Calculated properties

Ba2CeCrS6 (space group P4/mmm) was studied in r2SCAN+rVV10 (remark: another spin order may be lower), where its total magnetic moment equals 3.21 μB/formula unit.
hexagonal Hf2MoC3 (space group P63mc) was studied in PBE, where its magnetic moment equals 0.45 μB per formula unit.
orthorhombic Cr2CaO4 (space group Pmma) was studied in HSE06, where its net moment per formula unit equals 0.00 μB.
rhombohedral CrCsSe2 (space group R-3m) was studied in LDA (remark: other calculations of this phase find no net moment), where its magnetic moment equals 3.0 μB per formula unit.
Within HSE06, orthorhombic TcLaO2N (space group Pna21) is found to have a M_tot per f.u. of 0.00 Bohr magnetons.
tetragonal ErSF (space group P4/nmm) was studied in PBEsol (remark: not the ground state), where its net magnetic moment equals 2.95 μB/formula unit.
cubic CrPrSe3 (space group Pm-3m) was studied in PBEsol, where its net moment per formula unit equals 0.00 μB.
Within TM, tetragonal Pt2Fe3 (space group I4/mmm) is found to have a magnetic moment of 9.70 μB/formula unit.
Within r²SCAN, tetragonal Tc2WTi (space group I4/mmm) is found to have a total spin moment of 0.00 μB/formula unit.
Within r2SCAN+U+rVV10, cubic CoRb2Cl6 (space group Fm-3m) (remark: the magnetic order is undecided) is found to have a magnetic moment per formula unit of 0.97 μB.
Within r²SCAN, hexagonal Nb5P3N (space group P63/mcm) is found to have a total spin moment of 0.00 μB/formula unit.
YCoB (space group P4/nmm) was studied in r2SCAN+rVV10, where its total magnetic moment equals 0.00 μB per formula unit.
Within r2SCAN+rVV10, cubic Al16Pd7Zr6 (space group Fm-3m) is found to have a net moment of 0.00 μB/formula unit.
Within r2SCAN+rVV10, monoclinic YLu2N2I3 (space group C2/m) is found to have a total magnetic moment per formula unit of 0.00 μB.
Within PBEsol, MnCoFe5Ni (space group P4/mmm) (remark: another spin order may be lower) is found to have a net magnetic moment of 15.15 μB per formula unit.
orthorhombic PtRbSi (space group Cmce) was studied in r²SCAN, where its magnetic moment equals 0.00 μB per formula unit.
Within r2SCAN+rVV10, monoclinic Sc2BiO5 (space group P21/c) is found to have a magnetic moment of 0.00 μB per formula unit.
hexagonal Ti2PN (space group P63/mmc) was studied in r2SCAN+rVV10, where its magnetic moment per formula unit equals 0.00 μB.
Within r²SCAN, rhombohedral Sn2NaKBr6 (space group R3) is found to have a total spin moment of 0.00 μB per formula unit.
tetragonal Ca2K2OTe2 (space group I4/mmm) was studied in r2SCAN+rVV10, where its magnetic moment equals 0.00 μB per formula unit.
Within PBE, GdPdCd (space group P-62m) is found to have a magnetic moment of 0.00 μB per formula unit.
KPt (space group Cmcm) was studied in PBE, where its magnetic moment per formula unit equals 0.00 μB.
Mn3NiP2 (space group Pmc21) was studied in r²SCAN, where its total spin moment per formula unit equals 4.99 μB.
Within r2SCAN+U, monoclinic Ti5La4Si4O22 (space group C2/m) is found to have a magnetic moment of 2.00 μB per formula unit.
Within r²SCAN, tetragonal Ca3CsSiAs (space group P4/nmm) is found to have a magnetic moment of 0.00 μB per formula unit.
CuFe(CO3)2 (space group P21/c) was studied in r2SCAN+U+rVV10, where its net magnetic moment equals 0.00 μB/formula unit.
rhombohedral FePdO2 (space group R-3m) was studied in HSE06 (remark: doubtful: the result may owe much to the strain of another method's geometry; other calculations of this phase find no net moment), where its net moment equals 0.85 μB/formula unit.
Within HSEsol, Ca3RuFe2O9 (space group P-3m1) (remark: another spin order may be lower) is found to have a net moment of 11.97 μB/formula unit.
Within r2SCAN+rVV10, tetragonal AgLa5Se8 (space group I-4) is found to have a magnetic moment per formula unit of 0.00 μB.
Within r²SCAN, orthorhombic In4AuSr (space group Cmcm) is found to have a net magnetisation of 0.00 μB per formula unit.
Within r²SCAN, rhombohedral MnCuO3 (space group R-3) (remark: another spin order may be lower) is found to have a M_tot per f.u. of 2.0 Bohr magnetons.
Within r2SCAN+rVV10, orthorhombic Bi2PdCs2 (space group Cmcm) is found to have a total magnetic moment of 0.00 μB per formula unit.